Simulation summary

crystal	symmetry	functional	remark	result
EuInCdSb2	P3m1	LDA (VWN)	another spin order may be lower	total magnetic moment 6.91 μB per formula unit
K2Cu2HfTe4	P42/mcm	r2SCAN	-	magnetic moment per formula unit 0.00 μB
CrBiO4	I41/amd, tetragonal	r2SCAN	the magnetic order is undecided	net moment per formula unit 1.00 μB
AgCu2Ru	F-43m, cubic	HSE06	another spin order may be lower	magnetic moment per formula unit 2.18 μB
PtNbGe	Pnma, orthorhombic	r2SCAN	-	total magnetic moment 0.00 μB per formula unit
Ba3Au4Ge4	Immm	r2SCAN	-	magnetic moment per formula unit 0.00 μB
NiCoCaSi2	I-4, tetragonal	PBEsol+SOC	-	total spin moment 0.14 μB per formula unit
PbTi2GeW2O12	Pc, monoclinic	r2SCAN	-	total magnetic moment per formula unit 0.00 μB